titanium vanadium nitride TiVN [No. 156], (112̄0) surface plane, 5.8 Å film by PBEsol+DMFT -> γ 15.105 mJ/(mol K²)
CaNiCuGa2 [I-4m2] by r2SCAN -> ΔE_hull 59 meV/atom, cohesion energy 3.64 eV/atom, N(EF) 0.51 per eV per atom, band-structure Sommerfeld coefficient γ_band 6.00 mJ/(mol K²), ρ 5.84 g/cm3
strontium calcium silver germanide SrCa₂Ag₂Ge₂ [No. 166] by r2SCAN -> ΔE_hull 33 meV/atom, cohesion energy 3.30 eV/atom, N(EF) 0.12 per eV per atom, band-structure Sommerfeld coefficient γ_band 2.03 mJ/(mol K²), ρ 4.94 g/cm3
GeSi₅C₆ [No. 21] by r2SCAN -> frequency of the lowest Γ-point optical mode (negative values denote imaginary frequencies) 255.6 cm^-1, mean coefficient of linear thermal expansion at T = 300 K 2.506 ppm/K, thermodynamic Grüneisen parameter γth at 300 K 0.767, heat capacity Cp at 300 K 166.0 J/(mol K), entropy at 298.15 K 107.46 J/(mol K)